DFT results

At the r2SCAN meta-GGA level, CaMg7Al5 (Imm2) shows an interstitial electron count per f.u. of 0.63.

At the r2SCAN meta-GGA level, Sr2PtH6 (Cmce) shows an EFG tensor eigenvalue V_zz for Sr of 0.64 ×10²¹ V/m², an asymmetry parameter η of the Sr EFG tensor of 0.15, a Sr quadrupolar coupling magnitude of 4.72 MHz and a highest ν_NQR(Sr) of 0.786 MHz.